First-principles data

- Rb₂ZrF₆ [P3̄m1]: PET-OMat-S (machine-learned potential) unit cell volume 167.0 Å³, number of formula units Z 1
- Hf6NiGa2 [P-62m]: DFT-r2SCAN unit cell volume 172.5 Å³, number of atoms in the cell 9